Simulation summary

HSE06 run on hexagonal La2O3 (space group P-3m1), Si on La's site next to interstitial O (remark: another spin is within 0.1 eV) finished: net spin moment (charge +3) = 0 μB
r²SCAN run on double antiperovskite Na6OSI2 finished: electron density of states mass = 0.30 m_e, effective density of conduction states at 300 K = 4.1e+18 per cm³, distance to the next conduction band = 1.68 eV, hole mass = 4.6 m_e, hole density of states mass = 8.1 m_e, effective density of valence states at 300 K = 5.8e+20 per cm³
HSE06 run on HgTi3O7 (space group Cc) finished: calculated band gap = 3.51 eV
r²SCAN run on MgNi2In (space group P4/mmm) finished: reflectance (450 nm) = 36 %, reflectance (550 nm) = 45 %, reflectance (633 nm) = 50 %, reflectance (650 nm) = 52 %
r2SCAN+rVV10 run on cubic ZnSe(110) covered by orthorhombic TiSi(001) finished: shortest distance across = 2.35 Å, interface dipole = -0.58 eV
r²SCAN run on RbSO4F (space group P-1, no. 2) finished: field gradient Vzz (Rb) = -2.02 ×10²¹ V/m², field gradient's asymmetry (Rb) = 0.80, quadrupole coupling size (Rb) = 6.53 MHz, highest NQR line (Rb) = 3.60 MHz, field gradient Vzz (S) = 7.78 ×10²¹ V/m², field gradient's asymmetry (S) = 0.02
r²SCAN run on Au2InSb (space group R-3m) finished: electrons per atom (filled shells, Sb 5s) = 1.8, band centre from the Fermi level (filled shells, Sb 5s) = -9.21 eV, electrons per atom (filled shells, Sb 5p) = 3.3, band centre from the Fermi level (filled shells, Sb 5p) = -3.47 eV
PBEsol run on Hf2ZrAl3 (space group Cmmm) finished: lowest optical phonon at the zone centre (negative if imaginary) = 126.9 cm⁻¹
r2SCAN+rVV10 run on Pb3SnIn2Fe6 (space group Imm2, no. 44) (remark: not the ground state) finished: density of states within about 0.4 eV of the Fermi level = 0.552 states/eV per atom, spin polarisation near the Fermi level = -28.37 %, largest spin moment on one atom = 2.741 μB
r²SCAN run on Pt2Pd7Sr3 (space group R-3m, no. 166) finished: states at Fermi level with spin-orbit coupling = 0.92 per eV per atom
r²SCAN run on NiTaP (space group Pnma, no. 62) finished: mean phonon frequency = 227 cm-1, Debye temperature of the mean phonon frequency = 435 K, widest phonon gap = 97 cm-1, zero point energy = 42.2 meV/atom, isochoric specific heat at 298 K = 0.246 J/(g K)
r2SCAN+rVV10 run on NbSe2/single-layer GaTe junction finished: unrelaxed work of separation = 0.265 J/m², spacing = 3.51 Å, work function of the contact = 5.80 eV, change of vacuum level on adding the sheet = -0.658 eV